[r²SCAN] SnCdPt [F-43m]: conventional cell volume (Z = 4) = 260.3 Å³, volume per atom = 21.69 Å³
[r2SCAN+rVV10] Ta2InSe4 [Pmm2]: unit cell volume = 170.5 Å³, number of formula units Z = 1, volume per atom = 24.36 Å³
[MACE-MPA-0 (machine-learned potential)] Li3MgZn6Al2 [R3m]: volume of the unit cell (hexagonal axes, 36 atoms) = 592.7 Å³, volume per atom = 16.46 Å³
[HSE06+D3(BJ)] Pt3SO5 [R3]: cell volume V (hexagonal axes, 27 atoms) = 336.3 Å³, volume per atom = 12.46 Å³
[GGA-PBEsol] ordered In0.5Ga0.5P0.75As0.25 [Cm]: unit cell volume = 371.4 Å³, number of atoms in the cell = 16, volume per atom = 23.21 Å³
[LDA] 2H-SnS2 [P-3m1]: unit cell volume = 65.53 Å³, number of formula units Z = 1
[MACE-MPA-0 (machine-learned potential)] ScP [P63/mmc]: unit-cell volume (4 atoms) = 91.67 Å³
[r2SCAN+rVV10] HfPb6O8 [Fm-3m]: cell volume (60 atoms) = 1068 Å³, volume per atom = 17.80 Å³
[r²SCAN] La2MgRh2 [Immm]: unit cell volume (10 atoms) = 231.2 Å³
[GGA-PBEsol] InO3H3 [R-3]: conventional cell volume (hexagonal axes, 84 atoms) = 743.4 Å³
[r²SCAN] NpLuBa2O6 [Fm-3m]: cell volume (Z = 4) = 645.6 Å³
[r²SCAN] SnMo6S8 [R-3]: volume of the unit cell (hexagonal axes, Z = 3) = 850.1 Å³, volume per atom = 18.89 Å³
[PBE+D3(BJ)] GaS [R-3m]: volume of the conventional unit cell (hexagonal axes) = 261.4 Å³, number of formula units Z = 6
[AM05] ordered Sr0.75Ca0.25O [Cmmm]: conventional cell volume = 260.1 Å³, number of atoms in the cell = 16, volume per atom = 16.25 Å³
[revPBE] SnPdNi2 [F-43m]: unit cell volume = 234.1 Å³, number of formula units Z = 4
[SevenNet-l3i5+D3(BJ) (machine-learned potential)] ordered ZnSn0.5Ge0.5P2 [P1]: cell volume (24 atoms) = 504.2 Å³
[PBE+D4] Ga2NP [P3m1]: cell volume = 62.17 Å³, number of formula units Z = 1, volume per atom = 15.54 Å³
[MACE-MPA-0 (machine-learned potential)] AgCo3 [P-6m2]: unit cell volume = 51.40 Å³, number of atoms in the cell = 4
[BLYP] Al2ZnGeO6 [R3]: conventional cell volume (hexagonal axes, 30 atoms) = 291.6 Å³, volume per atom = 9.721 Å³
[MS-PBEl] Al3RhTi2 [P3m1]: unit-cell volume = 96.58 Å³, number of atoms in the cell = 6, volume per atom = 16.10 Å³
[r²SCAN] Ru2Na2O7 [C2/m]: unit-cell volume (22 atoms) = 333.3 Å³
[GGA-PBEsol] orthorhombic TaLaO4: unit-cell volume = 324.2 Å³, number of atoms in the cell = 24
[GGA-PBEsol] V2CO [R-3m]: volume of the conventional unit cell (hexagonal axes, Z = 3) = 108.1 Å³, volume per atom = 9.008 Å³
[r²SCAN] Ag3PdSr4 [Pmm2]: cell volume V (Z = 1) = 243.9 Å³
[r²SCAN] tetragonal PbTiO3 [P4mm]: conventional cell volume = 65.24 Å³, number of atoms in the cell = 5
[HSE] K2CN2 [C2/m]: unit-cell volume (10 atoms) = 183.5 Å³
[r2SCAN+D4] SbN9 [R-3]: cell volume (hexagonal axes, Z = 6) = 859.2 Å³
[r²SCAN] InCuNi2 [P4/mmm]: volume of the conventional unit cell = 51.81 Å³, number of atoms in the cell = 4
[GGA-PBEsol] Ba2CN2BrI [Cm]: cell volume V (14 atoms) = 388.2 Å³, volume per atom = 27.73 Å³
[MACE-MPA-0 (machine-learned potential)] Ag3SiTe4 [I-42m]: volume of the unit cell (Z = 2) = 508.4 Å³, volume per atom = 31.78 Å³
[PET-MAD-S 1.6 (machine-learned potential)] Au2ScYGe2 [P3m1]: volume of the unit cell (Z = 1) = 118.7 Å³, volume per atom = 19.78 Å³
[HSE] WRuCoNi [Pmmm] (remark: doubtful): unit cell volume (Z = 1) = 50.73 Å³